DFT results

## KLaGeSe4 (P21)
r2SCAN+rVV10 results
ΔHf: -1.38 eV per atom